DFT results

tetragonal InLaCuGa2 [#119] by GGA-PBEsol → resistivity times mean free path, ρλ (in the basal plane) 19.66 10⁻¹⁶ Ω m², resistivity times mean free path, ρλ (along c) 20.24 10⁻¹⁶ Ω m², Poisson's ratio (Hill average) 0.253, longitudinal speed of sound in a polycrystal 4.439 km/s, transverse speed of sound in a polycrystal 2.553 km/s, elastic Debye temperature 310.8 K
body-centered cubic K, (001) in-plane biaxial strain of -2% by r²SCAN → resistivity times mean free path, ρλ (in the basal plane) 22.82 10⁻¹⁶ Ω m², resistivity times mean free path, ρλ (along c) 22.79 10⁻¹⁶ Ω m², energy relative to the unstrained cell 0.624 meV/atom, mean in-plane stress, positive in tension -0.048 GPa
hexagonal PdIrGe [#186] by GGA-PBEsol → resistivity times mean free path, ρλ (in the basal plane) 10.26 10⁻¹⁶ Ω m², resistivity times mean free path, ρλ (along c) 21.82 10⁻¹⁶ Ω m², Poisson's ratio (Hill average) 0.377, longitudinal speed of sound in a polycrystal 4.303 km/s, transverse speed of sound in a polycrystal 1.912 km/s, elastic Debye temperature 261.3 K
rhombohedral Ca2Au3Si [#166] by GGA-PBEsol → resistivity times mean free path, ρλ (in the basal plane) 15.26 10⁻¹⁶ Ω m², resistivity times mean free path, ρλ (along c) 11.48 10⁻¹⁶ Ω m², Poisson's ratio (Hill average) 0.322, longitudinal speed of sound in a polycrystal 3.816 km/s, transverse speed of sound in a polycrystal 1.954 km/s, elastic Debye temperature 241.7 K